At the PET-OMAD-S (machine-learned potential) level, LiGaSnS4 in I-4, No. 82 shows a minimum optical phonon frequency ω_min at the Γ point (imaginary modes negative) of 94.50 1/cm.
At the r²SCAN+rVV10 level, Ir2AsO5 in C2/m, No. 12 shows a total magnetic moment per atom of 0.00 μB per atom.
According to DFT-PBEsol, Al5AsSb4 in Imm2, No. 44 (at 2 GPa) (remark: without LO-TO splitting) has a top zone-centre optical mode of 352 1/cm.
According to r²SCAN+rVV10, Ca4C3S in R3m, No. 160 has a shear modulus μ of 20.0 GPa, an E-modulus of 52.9 GPa, a Poisson ratio of 0.32, a calculated density of 2.23 g/cm^3, an inverse volume compressibility of 49.8 GPa and a universal anisotropic index of 2.0.
At the r²SCAN+rVV10 with HSE06 band edges level, substitutional F on the Se site (FSe) in MgCd4Se5 in I-4, No. 82 (8g (0.1, 0.8, 0.76), in the defect's most favourable growth limit) shows a formation energy (EF = Eg/2) of 1.54 eV.
According to DFT (r2SCAN), CaNiRuAs2 in I-4m2, No. 119 has a nickel site moment of 0.21 μ_B and a ruthenium site moment of 0.14 μ_B.
At the DFT (r2SCAN) level, La2YAu in P4mm, No. 99 shows an Au 5d orbital occupancy per atom of 9.6 and an occupied Au 5d band center relative to the Fermi level of -4.86 eV.
At the r²SCAN+rVV10 level, C14H11NO3S in P-1, No. 2 shows an electron DOS effective mass of 8.8 m_0, a Nc at 300 K of 6.5e+20 per cm³, an energy separation to the next conduction band of 0.01 eV, a hole effective mass of 14 m_0, a hole DOS effective mass of 11 m_0 and an effective density of states in the valence band at 300 K of 8.7e+20 per cm³.